formula  symmetry  theory  result
NaCdAs  F-43m  SOGGA  unit cell volume (12 atoms) 273.3 Å³
hexagonal Y4GeN3  P6_3/mmc  DFT (r2SCAN)  unit cell volume 270.2 Å³; number of atoms in the cell 16